DFT results

formula & space group & functional & result \\
\hline
GdI & R-3m & r²SCAN+rVV10 & gadolinium 5d occupation number per atom 2.1; band center ε_5d − EF of occupied Gd states -2.46 eV; gadolinium 4f occupation number per atom 7.0; band center ε_4f − EF of occupied Gd states -6.47 eV; iodine 5p occupation number per atom 5.2; band center ε_5p − EF of occupied I states -4.48 eV \\
TiFeRuGa & I-4m2 & r²SCAN & gallium 4s occupation number per atom 1.2; band center ε_4s − EF of occupied Ga states -7.48 eV; gallium 4p occupation number per atom 2.5; band center ε_4p − EF of occupied Ga states -3.48 eV \\
NpOSe & P4/nmm & r²SCAN & selenium 4p occupation number per atom 4.3; band center ε_4p − EF of occupied Se states -2.26 eV \\
InAl2CrS6 & C2/c & r²SCAN & sulfur 3p occupation number per atom 4.7; VBM-referenced center of mass of the occupied S 3p partial DOS -2.66 eV \\
Ba2CaAg3Sn4 & P-4m2 & r²SCAN & barium 5p occupation number per atom 6.0; band center ε_5p − EF of occupied Ba states -13.59 eV; silver 4d occupation number per atom 9.8; band center ε_4d − EF of occupied Ag states -4.74 eV; tin 5s occupation number per atom 1.7; band center ε_5s − EF of occupied Sn states -6.88 eV \\
GaVO2 & C2/m & r²SCAN+U & gallium 4s occupation number per atom 0.9; band center ε_4s − EF of occupied Ga states -6.36 eV; gallium 4p occupation number per atom 1.5; band center ε_4p − EF of occupied Ga states -3.98 eV; vanadium 3d occupation number per atom 3.1; band center ε_3d − EF of occupied V states -3.01 eV \\
BaPd3Sb2 & C2/m & r²SCAN & barium 5p occupation number per atom 6.0; band center ε_5p − EF of occupied Ba states -13.78 eV; palladium 4d occupation number per atom 9.4; band center ε_4d − EF of occupied Pd states -2.95 eV; antimony 5s occupation number per atom 1.6; band center ε_5s − EF of occupied Sb states -9.76 eV \\
La2HfRh3As4 & P-4m2 & r²SCAN & rhodium 4d occupation number per atom 8.3; band center ε_4d − EF of occupied Rh states -2.77 eV; arsenic 4s occupation number per atom 1.5; band center ε_4s − EF of occupied As states -11.81 eV; arsenic 4p occupation number per atom 3.5; band center ε_4p − EF of occupied As states -4.07 eV \\
LiHgSBr & Pmma & r²SCAN+rVV10 & mercury 5d occupation number per atom 9.9; VBM-referenced center of mass of the occupied Hg 5d partial DOS -5.62 eV; sulfur 3p occupation number per atom 4.9; VBM-referenced center of mass of the occupied S 3p partial DOS -1.63 eV; bromine 4p occupation number per atom 5.8; VBM-referenced center of mass of the occupied Br 4p partial DOS -1.08 eV \\
SrPd2InGa & P4/nmm & r²SCAN & palladium 4d occupation number per atom 9.4; band center ε_4d − EF of occupied Pd states -3.19 eV; indium 5s occupation number per atom 1.2; band center ε_5s − EF of occupied In states -5.58 eV; indium 5p occupation number per atom 2.2; band center ε_5p − EF of occupied In states -2.80 eV \\
La4ZnGeO & Cmcm & r²SCAN & germanium 4s occupation number per atom 1.4; band center ε_4s − EF of occupied Ge states -7.87 eV; germanium 4p occupation number per atom 3.1; band center ε_4p − EF of occupied Ge states -1.73 eV; oxygen 2p occupation number per atom 4.7; band center ε_2p − EF of occupied O states -5.42 eV \\
Cu6Au5Si & Immm & r²SCAN & copper 3d occupation number per atom 9.8; band center ε_3d − EF of occupied Cu states -2.97 eV; gold 5d occupation number per atom 9.8; band center ε_5d − EF of occupied Au states -4.78 eV; silicon 3p occupation number per atom 3.4; band center ε_3p − EF of occupied Si states -4.38 eV \\
La6Ge2N & P2_1/c & r²SCAN & lanthanum 5d occupation number per atom 2.0; band center ε_5d − EF of occupied La states -1.53 eV; lanthanum 4f occupation number per atom 0.1; band center ε_4f − EF of occupied La states -1.41 eV; germanium 4s occupation number per atom 1.4; band center ε_4s − EF of occupied Ge states -7.83 eV \\
Ca4Au2N & I4/mmm & r²SCAN & gold 5d occupation number per atom 9.9; band center ε_5d − EF of occupied Au states -4.51 eV; nitrogen 2p occupation number per atom 4.9; band center ε_2p − EF of occupied N states -2.05 eV \\
V3MoRh2 & Cmmm & r²SCAN & vanadium 3d occupation number per atom 3.8; band center ε_3d − EF of occupied V states -2.19 eV; molybdenum 4d occupation number per atom 5.4; band center ε_4d − EF of occupied Mo states -2.55 eV; rhodium 4d occupation number per atom 8.3; band center ε_4d − EF of occupied Rh states -3.51 eV \\
C26H38N4O8P2 & P-1 & r²SCAN+rVV10 & carbon 2p occupation number per atom 2.9; VBM-referenced center of mass of the occupied C 2p partial DOS -5.20 eV; hydrogen 1s occupation number per atom 0.6; VBM-referenced center of mass of the occupied H 1s partial DOS -6.08 eV; phosphorus 3p occupation number per atom 1.3; VBM-referenced center of mass of the occupied P 3p partial DOS -5.69 eV \\
ScMgZn11 & C2/m & r²SCAN & scandium 3d occupation number per atom 2.4; band center ε_3d − EF of occupied Sc states -1.48 eV; zinc 3d occupation number per atom 10; band center ε_3d − EF of occupied Zn states -7.82 eV \\
Sc2Mg2Cu2AgZn & P-4m2 & r²SCAN & scandium 3d occupation number per atom 2.2; band center ε_3d − EF of occupied Sc states -1.63 eV; copper 3d occupation number per atom 9.8; band center ε_3d − EF of occupied Cu states -3.05 eV; silver 4d occupation number per atom 9.8; band center ε_4d − EF of occupied Ag states -5.52 eV \\
RbNpN2 & C2/m & r²SCAN & nitrogen 2p occupation number per atom 3.8; VBM-referenced center of mass of the occupied N 2p partial DOS -2.98 eV \\
Tl3Ce2YSe6 & C2/m & r²SCAN+rVV10 & thallium 6s occupation number per atom 1.9; VBM-referenced center of mass of the occupied Tl 6s partial DOS -5.21 eV; thallium 6p occupation number per atom 0.9; cerium 5d occupation number per atom 1.7; cerium 4f occupation number per atom 1.2; VBM-referenced center of mass of the occupied Ce 4f partial DOS -0.25 eV \\
HfTi2Mo & Immm & r²SCAN & hafnium 5d occupation number per atom 3.0; band center ε_5d − EF of occupied Hf states -1.62 eV; titanium 3d occupation number per atom 2.8; band center ε_3d − EF of occupied Ti states -1.24 eV; molybdenum 4d occupation number per atom 5.6; band center ε_4d − EF of occupied Mo states -1.62 eV \\
Co2NiZnC & P4/mmm & r²SCAN & cobalt 3d occupation number per atom 7.8; band center ε_3d − EF of occupied Co states -2.34 eV; nickel 3d occupation number per atom 8.8; band center ε_3d − EF of occupied Ni states -2.12 eV; zinc 3d occupation number per atom 10; band center ε_3d − EF of occupied Zn states -7.14 eV \\
ZrMo2Mn9 & Cm & r²SCAN & zirconium 4d occupation number per atom 3.3; band center ε_4d − EF of occupied Zr states -2.05 eV; molybdenum 4d occupation number per atom 5.4; band center ε_4d − EF of occupied Mo states -2.11 eV; manganese 3d occupation number per atom 5.7; band center ε_3d − EF of occupied Mn states -2.82 eV \\
KCdInBr6 & P-31c & r²SCAN+rVV10 & potassium 3p occupation number per atom 6.0; VBM-referenced center of mass of the occupied K 3p partial DOS -11.71 eV; cadmium 4d occupation number per atom 10; VBM-referenced center of mass of the occupied Cd 4d partial DOS -6.81 eV; indium 5s occupation number per atom 0.9; VBM-referenced center of mass of the occupied In 5s partial DOS -5.44 eV \\
LaYIr2Ga2 & P-3m1 & r²SCAN & iridium 5d occupation number per atom 8.1; band center ε_5d − EF of occupied Ir states -2.46 eV; gallium 4s occupation number per atom 1.2; band center ε_4s − EF of occupied Ga states -6.85 eV; gallium 4p occupation number per atom 2.1; band center ε_4p − EF of occupied Ga states -2.87 eV \\
Y4Ni3Ag & Pmm2 & r²SCAN & yttrium 4d occupation number per atom 2.1; band center ε_4d − EF of occupied Y states -1.84 eV; nickel 3d occupation number per atom 8.9; band center ε_3d − EF of occupied Ni states -1.69 eV; silver 4d occupation number per atom 9.7; band center ε_4d − EF of occupied Ag states -5.73 eV \\
Co2TaGa & P6_3/mmc & r²SCAN & cobalt 3d occupation number per atom 7.8; band center ε_3d − EF of occupied Co states -2.46 eV; tantalum 5d occupation number per atom 4.0; band center ε_5d − EF of occupied Ta states -2.68 eV; gallium 4s occupation number per atom 1.2; band center ε_4s − EF of occupied Ga states -7.48 eV \\
KCd(OCN)3 & Pnma & r²SCAN & oxygen 2p occupation number per atom 4.6; VBM-referenced center of mass of the occupied O 2p partial DOS -4.02 eV; nitrogen 2p occupation number per atom 4.0; VBM-referenced center of mass of the occupied N 2p partial DOS -2.43 eV \\
C16H8O10Sc2 & I4122 & r²SCAN+rVV10 & scandium 3d occupation number per atom 1.1; VBM-referenced center of mass of the occupied Sc 3d partial DOS -3.53 eV; hydrogen 1s occupation number per atom 0.6; VBM-referenced center of mass of the occupied H 1s partial DOS -5.35 eV; carbon 2p occupation number per atom 2.6; VBM-referenced center of mass of the occupied C 2p partial DOS -4.64 eV \\
Hf2WZn & P4/mmm & r²SCAN & hafnium 5d occupation number per atom 3.2; band center ε_5d − EF of occupied Hf states -1.87 eV; tungsten 5d occupation number per atom 5.2; band center ε_5d − EF of occupied W states -1.63 eV; zinc 3d occupation number per atom 9.9; band center ε_3d − EF of occupied Zn states -7.13 eV \\
BaPdZn2Ga & P4/mmm & r²SCAN & barium 5p occupation number per atom 6.0; band center ε_5p − EF of occupied Ba states -14.04 eV; palladium 4d occupation number per atom 9.4; band center ε_4d − EF of occupied Pd states -4.01 eV; zinc 3d occupation number per atom 10; band center ε_3d − EF of occupied Zn states -7.46 eV \\
Cs2PdClF3 & Amm2 & r²SCAN & fluorine 2p occupation number per atom 5.7; VBM-referenced center of mass of the occupied F 2p partial DOS -3.46 eV \\